DFT-LDA gives the F_{O} defect (site 3 of 4) in Pb2MoO5 [No. 12] (1 of 20 replaced) a total spin magnetic moment of the cell of 1 μ_B.
GGA-PBEsol gives the Fe_{Si} defect in SiO2 [No. 122] (25% Fe doping) a total spin magnetic moment of the cell of 4 μ_B.
GGA-PBEsol predicts that the neutral Co_{Pd} defect in CoPdNi2 [No. 8] (36 atoms per supercell) (remark: doubtful) has a total spin magnetic moment of the cell of 31.44 μ_B.
DFT-LDA gives the N_{O} defect (next to 1 Ge, 1 Hf and 1 Sn) in HfSnGe2O8 [No. 12] (1 of 24 replaced) a total spin magnetic moment of the cell of 1 μ_B and a maximum local spin moment of 0.500 μ_B.
DD-PBE0 gives a neutral Na-on-Sn antisite in Na10SrSn12 [I-43m] (46-atom cell) a total spin magnetic moment of the cell of 1 μ_B.
GGA-PBEsol gives Pb substituting for Ir in Sr4IrO6 [R-3c] (1 in 4) a total spin magnetic moment of the cell of 3 μ_B and a maximum local spin moment of 0.561 μ_B.
GGA-PBEsol predicts that the Ni_{Cu} defect in HfPt6Cu [No. 123] (1 of 4 replaced) (remark: doubtful) has a total spin magnetic moment of the cell of 0.964 μ_B.
DFT-LDA predicts that Ge substituting for B (site 1 of 2) in YAB (YAl3B4O12) [R32] (1 in 8) has a total spin magnetic moment of the cell of 1 μ_B.
r²SCAN predicts that the Cd_{Na} defect (site 1 of 2) in Na4TlI5 [No. 71] (1 of 12 replaced) has a total spin magnetic moment of the cell of 1 μ_B and a maximum local spin moment of 0.476 μ_B.
LDA+U gives Al substituting for V in SrVSi2O7 [P21/m] (1 in 4) (remark: doubtful: the moment doesn't fit the electron count, so bands are partly filled on this k-mesh) a total spin magnetic moment of the cell of 2.204 μ_B and a maximum local spin moment of 0.786 μ_B.
r²SCAN gives Cd substituting for In (next to 4 As) in In3Ga4P3As4 [R3m] (1 in 9) (remark: doubtful: the moment doesn't fit the electron count, so bands are partly filled on this k-mesh) a total spin magnetic moment of the cell of 0.525 μ_B and a maximum local spin moment of 0.051 μ_B.
r2SCAN+rVV10 predicts that the Cr_{Mn} defect in BaMnF4 [No. 36] (1 of 4 replaced) (remark: not the ground state) has a total spin magnetic moment of the cell of 19 μ_B and a maximum local spin moment of 4.399 μ_B.